Simulation summary

| compound | space group | functional | EPC constant λ | mean free path of electrons at 300 K [nm] |
|---|---|---|---|---|
| Ta6RuCo intermetallic | Pm-3, no. 200 | r²SCAN | 0.373 | 5.440 |
| Ti2Ni3 intermetallic | C2/m, no. 12 | r²SCAN | 0.674 | 2.055 |